Simulation summary

compound	symmetry	method	result
NaCuNiF6	No. 163	r2SCAN+U	computed least direct gap 1.48 eV
RbPSe2	No. 44	HSE06	computed least direct gap 2.20 eV; density 2.62 g/cm³; energy above competing phases 206 meV/atom